DFT results

[r2SCAN] (010)-oriented LaWN3 surface (space group Pca21, no. 29): surface ionization energy = 5.2 eV
[r²SCAN+U] Pb2CrF7 (space group P21/c), (10-2) surface, ending in F over F, F and F, from the bulk band edges: surface ionization energy = 7.1 eV
[HSE06] (001)-oriented KNdGeS4 surface (space group P21, no. 4), K-terminated, with S beneath, from the bulk band edges (remark: 4f levels left out): surface ionization energy = 4.9 eV
[HISS+SOC] (010)-oriented PtPdTe2Se2 surface (space group Pc, no. 7), 6.5-Å-thick slab: surface ionization energy = 5.8 eV